According to r2SCAN+rVV10, CrTi4Te8 (C2/m, #12) has a free-carrier plasma frequency of 1.20 eV, a √⟨v_F²⟩ of 1.82 ×10⁵ m/s, a figure of merit ρ0λ of 68.9 ×10⁻¹⁶ Ω m², a plasma frequency along the direction where it is lowest of 0.85 eV, a maximum Drude plasma frequency of 1.42 eV and a ρ0λ along the best axis of 50.5 ×10⁻¹⁶ Ω m².

According to DFT-r2SCAN, CaNi2Si2 (I4/mmm) has a free-carrier plasma frequency of 5.43 eV, a √⟨v_F²⟩ of 5.59 ×10⁵ m/s, a figure of merit ρ0λ of 9.65 ×10⁻¹⁶ Ω m², a plasma frequency along the direction where it is lowest of 5.42 eV, a maximum Drude plasma frequency of 5.43 eV and a ρ0λ along the best axis of 9.00 ×10⁻¹⁶ Ω m².

At the DFT-r2SCAN level, L10 PdPt (P4/mmm) shows a free-carrier plasma frequency of 7.42 eV, a √⟨v_F²⟩ of 4.43 ×10⁵ m/s, a figure of merit ρ0λ of 4.76 ×10⁻¹⁶ Ω m², a plasma frequency along the direction where it is lowest of 7.21 eV, a maximum Drude plasma frequency of 7.53 eV and a ρ0λ along the best axis of 4.68 ×10⁻¹⁶ Ω m².

According to DFT-r2SCAN, MnPtCu2 (P4/mmm, #123) has a free-carrier plasma frequency of 5.62 eV, a √⟨v_F²⟩ of 8.76 ×10⁵ m/s, a figure of merit ρ0λ of 14.6 ×10⁻¹⁶ Ω m², a plasma frequency along the direction where it is lowest of 5.54 eV, a maximum Drude plasma frequency of 5.66 eV and a ρ0λ along the best axis of 13.6 ×10⁻¹⁶ Ω m².